First-principles data

r2SCAN gives orthorhombic Li$_5$MgNbP$_4$ (Pmmn) a unit-cell volume (Z = 2) of 407.9 Å³.
SevenNet-l3i5 (machine-learned potential) predicts that monoclinic NaLiMgCl$_4$ (P2/m) has a unit cell volume of 157.4 Å³ and a number of atoms in the cell of 7.
r²SCAN+rVV10 gives tetragonal Ta$_2$Te (P4/mmm) a cell volume (Z = 4) of 259.3 Å³ and a volume per atom of 21.61 Å³.
PBE gives hexagonal Y$_2$STe$_2$ (P-6m2) a volume of the conventional unit cell (Z = 1) of 170.9 Å³.
r2SCAN gives tetragonal CeNpO$_2$Te (I4mm) a volume of the conventional unit cell of 212.1 Å³, a number of formula units Z of 2 and a volume per atom of 21.21 Å³.
HSE06 predicts that mu-Mo$_6$Co$_7$ has a volume of the conventional unit cell (hexagonal axes, Z = 3) of 511.9 Å³.
r2SCAN predicts that Sr5Ag2In (I4/mcm) has a unit-cell volume (Z = 4) of 1175 Å³.
r²SCAN+SOC predicts that AuHg4 (I4/m) has a cell volume (10 atoms) of 236.1 Å³.
MACE-MPA-0 (machine-learned potential) gives rhombohedral SiSn (R3m) a unit cell volume (hexagonal axes) of 656.3 Å³ and a number of formula units Z of 12.
PET-MAD-S 1.6 (machine-learned potential) predicts that orthorhombic In$_3$AlAsSb$_3$ (Amm2) has a unit cell volume of 510.1 Å³ and a number of formula units Z of 2.
r2SCAN predicts that hexagonal RbSrBi (P-6m2) has a cell volume V (3 atoms) of 156.2 Å³.
MACE-MPA-0 (machine-learned potential) predicts that tetragonal Sc$_2$CoPd (P4/mmm) has a unit cell volume of 66.19 Å³, a number of atoms in the cell of 4 and a volume per atom of 16.55 Å³.